* TlMnZrS3 in Cmcm: DFT-r2SCAN magnetization M 0.00 μB/atom
* Na2Mg5Al18O32F2 in C2/m: DFT-r2SCAN magnetization M 0.00 μB/atom
* Co2NiIrAl4 in Pmm2, no. 25: PBEsol+SOC magnetization M 0.08 μB/atom
* BaAg6F12 in R-3m: DFT-r2SCAN magnetization M 0.00 μB/atom
* Ni<sub>2</sub>Pt in C2/m: DFT-r2SCAN magnetization M 0.65 μB/atom
* Tl<sub>2</sub>Ag<sub>2</sub>PuSe<sub>4</sub> in C2/m: r²SCAN+rVV10 magnetization M 0.00 μB/atom
* ScNbO<sub>2</sub>(SeO<sub>3</sub>)<sub>2</sub> in P2<sub>1</sub>/c: DFT-HSE06 magnetization M 0.00 μB/atom
* TiNbB<sub>4</sub> in P6/mmm: DFT-r2SCAN magnetization M 0.00 μB/atom
* Zr<sub>5</sub>Au<sub>3</sub> in P6<sub>3</sub>/mcm: DFT-r2SCAN magnetization M 0.21 μB/atom
* Rb<sub>2</sub>VI<sub>2</sub>Cl<sub>4</sub> in I4/mmm: r²SCAN+U+rVV10 magnetization M 0.11 μB/atom
* MnCo<sub>2</sub>Se<sub>4</sub> in C2/m: DFT-PBEsol magnetization M 0.33 μB/atom
* K2Na(O2)4 in P-1: DFT-r2SCAN magnetization M 0.45 μB/atom
* Y2Cr2O7 in C2/m: r²SCAN+U magnetization M 0.00 μB/atom
* Ti<sub>3</sub>Co<sub>2</sub>Cu<sub>2</sub> in I4/mmm, at 6 GPa: DFT-PBEsol (remark: doubtful) magnetization M 0.07 μB/atom
* Hf2CrPt in P4/mmm: r²SCAN+rVV10 magnetization M 0.20 μB/atom
* La<sub>6</sub>RuSe<sub>5</sub> in C2/m: r²SCAN+rVV10 magnetization M 0.11 μB/atom
* Li<sub>3</sub>Cr<sub>2</sub>PuSe<sub>6</sub> in C2/m: DFT-r2SCAN magnetization M 0.92 μB/atom
* GaVSe4 in P21212: DFT-HSE06 magnetization M 0.22 μB/atom
* Ag<sub>2</sub>Cu<sub>2</sub>F<sub>5</sub> in Cm: DFT-r2SCAN magnetization M 0.11 μB/atom
* Ba3Ca2Bi3 in P63/mcm: r²SCAN+rVV10 magnetization M 0.12 μB/atom
* FrNp<sub>2</sub>F<sub>8</sub> in C2/m: r²SCAN+U magnetization M 0.64 μB/atom
* MnSbS<sub>3</sub> in C2/m: r²SCAN+rVV10 magnetization M 0.00 μB/atom
* Li<sub>2</sub>Ni<sub>5</sub>O<sub>9</sub> in P1: DFT-r2SCAN (remark: the magnetic order is undecided) magnetization M 0.00 μB/atom
* ScMoCr<sub>4</sub> in F-43m: DFT-r2SCAN magnetization M 0.00 μB/atom